DFT results

Rb2AuAs [Cmcm], on the lattice of Cs2AuAs by DFT (PBEsol) (remark: doubtful) → mean high-frequency relative permittivity 6.926, orientationally averaged refractive index in the long-wavelength limit 2.632
ordered YCuTe1.5S0.5 [Cm, No. 8] by r2SCAN meta-GGA (remark: doubtful) → mean high-frequency relative permittivity 10.51, orientationally averaged refractive index in the long-wavelength limit 3.241
In2F3 [C2/m] by EV93 → mean high-frequency relative permittivity 4.244, orientationally averaged refractive index in the long-wavelength limit 2.060
P3S2SbSe4 [Cm, No. 8] by r²SCAN+D3(BJ) (remark: doubtful) → mean high-frequency relative permittivity 14.81, orientationally averaged refractive index in the long-wavelength limit 3.848
KBO2 [I-42d] by r²SCAN+D3(BJ)-ATM → mean high-frequency relative permittivity 2.930, orientationally averaged refractive index in the long-wavelength limit 1.712, birefringence (ne − no) -0.006 [experiment: KBO2 (R-3c): refractive index = 1.45 (at 589 nm, least principal value)]
O2Se2SnSr2 [C2/m, No. 12] by r2SCAN meta-GGA → mean high-frequency relative permittivity 5.263, orientationally averaged refractive index in the long-wavelength limit 2.294
SrGa2O4 [P21] by r²SCAN+D4 → mean high-frequency relative permittivity 3.168, orientationally averaged refractive index in the long-wavelength limit 1.780
LaTe2 [C2/m], +0.75% uniaxial strain along [100] by r2SCAN meta-GGA (remark: doubtful) → mean high-frequency relative permittivity 10.98, orientationally averaged refractive index in the long-wavelength limit 3.314